* Mg<sub>4</sub>FeO<sub>5</sub> (P-1, triclinic): r2SCAN largest spin-wave velocity 13 km s⁻¹